First-principles data

Q: What does PBEsol give for Ca3In2As4 in Pnnm?
A: The volume of the conventional unit cell is 451.5 Å³ and the number of formula units Z is 2.